RbSTeY in R3m, rhombohedral | PET-MAD-S 1.6 (machine-learned potential) | lowest Γ-point phonon frequency excluding acoustic modes (imaginary reported as negative): 72.79 cm-1
F6GeSn in C2/m, monoclinic | r2SCAN meta-GGA | conduction-band density-of-states effective mass: 1.5 m_0 | conduction-band effective DOS at 300 K: 4.5e+19 cm⁻³ | energy separation between the two lowest conduction bands: 1.23 eV | hole eff. mass: 1.7 m_0 | effective hole mass for density of states calculations: 2.9 m_0 | effective density of states for holes at T = 300 K: 1.3e+20 cm⁻³
InPdTiZr in P4mm, tetragonal | mBEEF | calculated band gap: 0.00 eV
wurtzite-derived Mg2N3Sb(001) surface | r2SCAN+rVV10 (remark: may be polar) | γ_surf: 1.84 J/m^2
W3IrC2 in P-6m2 | r2SCAN meta-GGA | net magnetic moment μ: 0.00 μB per atom
Al6CrHf in P4/mmm, tetragonal | r2SCAN meta-GGA | net magnetic moment μ: 0.31 μB per atom
BaRh2Sn2 in I4/mmm, tetragonal | PBEsol + SOC | electron–phonon mass-enhancement parameter λ: 0.29 | percentage of the electron-phonon coupling constant λ from the three lowest branches: 51 % | Tc: 0.00 K | superconducting Tc from anisotropic theory: 0.00 K | renormalized Sommerfeld coefficient γ0(1 + λep): 5.8 mJ/(K² mol of formula units) | DOS at EF summed over both spin channels: 0.38 per eV per atom
CuBS2 in I-42d, neutral B vacancy, B-rich | r2SCAN meta-GGA | defect formation energy (no ionic relaxation): 2.67 eV